Simulation summary

| Formula | Space group | System | Method | Remark | Result |
|---|---|---|---|---|---|
| hexagonal SnTaCu | P6_3/mmc | - | WC | doubtful: it includes the strain energy of another functional's geometry | ΔHf 0.10 eV/atom |
| monoclinic VAu2Br6 | C2/c | - | r2SCAN+U+rVV10 | - | DOS(EF) 0.30 per eV per atom |
| monoclinic C8H2O3Cl2 | C2/c | - | r2SCAN+rVV10 | - | c-axis hole effective mass 2.0 m₀; hole effective mass along [010] 18 m₀ |
| hexagonal Y4TeSe3 | P6_3/mmc | - | r2SCAN+rVV10 | - | ΔHf -1.94 eV/atom |
| Ti(SO3)2 | P21/c | - | r2SCAN+U | - | m*_DOS (electrons) 3.5 m₀; effective DOS Nc (T = 300 K) 1.7e+20 cm^-3; spacing of the two lowest CBs 0.00 eV; hole effective mass mh* 1.6 m₀; hole density-of-states effective mass 1.8 m₀; valence band effective density of states Nv at 300 K 5.9e+19 cm^-3 |
| tetragonal NiRu4V3 | I4/mmm | (100) facet, 6.3 Å film | PBEsol | - | electron work function 4.96 eV |
| orthorhombic PdLi2Br5 | Cmcm | - | r2SCAN+rVV10 | - | reflectance at 450 nm 25 %; reflectance at 550 nm 25 %; reflectance at 633 nm 37 %; reflectance at 650 nm 38 % |
| monoclinic RhTeCl | C2/m | at 600 K | r2SCAN+rVV10 | - | κ_lat (a axis) 1.5 W m⁻¹ K⁻¹; LTC along the b-axis 7.6 W m⁻¹ K⁻¹; c-axis lattice thermal conductivity 4.7 W m⁻¹ K⁻¹ |